When cubic Ca4Rh7Sn6 in Im-3m, #229 is calculated with r2SCAN, the states at Fermi level with spin-orbit coupling is 0.35 per eV per atom.
We ran r2SCAN on monoclinic Na3Mn2PuSe6 in C2/m, #12 and found that its states at Fermi level with spin-orbit coupling is 0.27 per eV per atom.
When tetragonal Ta5Nb4Au in P4/mmm, #123 is calculated with r2SCAN, the states at Fermi level with spin-orbit coupling is 1.00 per eV per atom.
When Ca2Ir3Ge4 in Cmce is calculated with r2SCAN, the states at Fermi level with spin-orbit coupling is 0.52 per eV per atom.
When orthorhombic NbRhIr4 in Cmmm, #65 is calculated with r2SCAN, the states at Fermi level with spin-orbit coupling is 0.60 per eV per atom and the cohesive energy with spin-orbit coupling is 6.60 eV/atom.
When rhombohedral La3Ni2Pt7 in R-3m, #166 is calculated with r2SCAN, the states at Fermi level with spin-orbit coupling is 0.58 per eV per atom and the cohesive energy with spin-orbit coupling is 5.64 eV/atom.
We ran r2SCAN on HfFe4Al8 in I4/mmm and found that its states at Fermi level with spin-orbit coupling is 0.42 per eV per atom and its cohesive energy with spin-orbit coupling is 4.44 eV/atom.
When monoclinic Au5Sb in C2/m, #12 is calculated with r2SCAN, the states at Fermi level with spin-orbit coupling is 0.37 per eV per atom.
We ran r2SCAN on tetragonal CoNiRhPt in I-4m2, #119 and found that its states at Fermi level with spin-orbit coupling is 0.63 per eV per atom and its cohesive energy with spin-orbit coupling is 4.99 eV/atom.
When monoclinic Ba3IrC4 in C2/m, #12 is calculated with r2SCAN, the states at Fermi level with spin-orbit coupling is 0.36 per eV per atom.
When rhombohedral Sr3PdPt6B2 in R-3m, #166 is calculated with r2SCAN, the states at Fermi level with spin-orbit coupling is 0.19 per eV per atom.
When hexagonal SrPt2Zn3 in P6/mmm, #191 is calculated with r2SCAN, the states at Fermi level with spin-orbit coupling is 0.38 per eV per atom.
When Ba3Pt2Au in Cmmm is calculated with r2SCAN, the states at Fermi level with spin-orbit coupling is 0.34 per eV per atom.
We ran r2SCAN on tetragonal YTiSb in I4/mmm, #139 and found that its states at Fermi level with spin-orbit coupling is 0.60 per eV per atom.
When monoclinic Tl2F5 in C2/c, #15 is calculated with r2SCAN, the states at Fermi level with spin-orbit coupling is 0.17 per eV per atom.